| Compound | Space group | Theory | Result |
|---|---|---|---|
| Sr2PdAu3Al4 | P-4m2, no. 115 | r2SCAN | volume of the unit cell (Z = 1) 209.2 Å³ |
| NaNiPt2O6 | C2/m, no. 12 | r2SCAN | volume of the unit cell (20 atoms) 264.6 Å³; volume per atom 13.23 Å³ |